formula, symmetry, method, result
As3 Br1 Hg2, C2/c, r²SCAN, volume of the conventional unit cell 626.7 Å³; number of atoms in the cell 24; volume per atom 26.11 Å³
Si7 Sn1, Cm, GGA-PBEsol, cell volume 345.2 Å³; number of formula units Z 2